* Ga<sub>5</sub>InTeSe<sub>3</sub>S<sub>2</sub> (space group Cm): r2SCAN+D3(BJ) mean nearest-neighbour (NN) distance of selenium for a coordination number of 3 2.501 Å, mean nearest-neighbour (NN) distance of sulfur for a coordination number of 3 2.361 Å